crystal, space group, case, functional, remark, result
monoclinic MnIn2Cr2S6, C2/m, -, r2SCAN, "may be too low, without LO-TO splitting", frequency of the highest phonon mode 300 cm⁻¹
Ba5PtAu2O, Cmc21, -, r2SCAN, -, shear modulus 9.7 GPa; modulus of elasticity 25.5 GPa; Poisson's ratio (μ) 0.32; density 6.86 g/cm³; bulk modulus of elasticity 22.1 GPa; universal elastic anisotropy index 0.92
monoclinic Hf2VWC4, C2/m, on the lattice of Hf2NbWC4, LDA, -, density of electronic states g(E) within roughly 0.2 eV on either side of the Fermi level 0.395 states/eV per atom
C20H34N4O18U2, P-1, -, r2SCAN+rVV10, -, DOS effective mass md* of the conduction band 24 m_e; electron effective density of states (Nc) at room temperature 2.9e+21 cm^-3; spacing of the two lowest CBs 0.04 eV; valence band DOS mass 13 m_e; effective valence band density of states (300 K) 1.2e+21 cm^-3; splitting of the top two valence bands 0.07 eV
monoclinic CsAuSnS3, C2/m, -, r2SCAN+rVV10, -, DOS effective mass md* of the conduction band 0.84 m_e; electron effective density of states (Nc) at room temperature 1.9e+19 cm^-3; spacing of the two lowest CBs 0.09 eV; hole effective mass 1.1 m_e; valence band DOS mass 2.4 m_e; effective valence band density of states (300 K) 9.3e+19 cm^-3
rhombohedral Mg4Pd2PtAu, R-3m, -, r2SCAN, -, ωp 7.35 eV; Fermi velocity vF (rms) 10.1 ×10⁵ m/s; ρλ 9.48 ×10⁻¹⁶ Ω m²; minimum plasma frequency 7.25 eV; Drude plasma energy (maximum over directions) 7.40 eV; ρλ product along the best axis 9.37 ×10⁻¹⁶ Ω m²
P-31c Ti3O(10-10) on Fm-3m TaN(100), -, -, r2SCAN+rVV10, -, W_sep 3.13 J m⁻²; closest atomic contact across the interface 2.01 Å; junction contact potential 0.144 eV
rorisite (calcium chlorofluoride), P4/nmm, -, r2SCAN, -, electric field gradient Vzz at Ca 0.79 ×10²¹ V/m²; asymmetry parameter of the electric field gradient at Ca 0.00; Ca NQCC (absolute value) 0.775 MHz; highest NQR transition frequency for Ca 0.166 MHz; electric field gradient Vzz at Cl -2.21 ×10²¹ V/m²; asymmetry parameter of the electric field gradient at Cl 0.00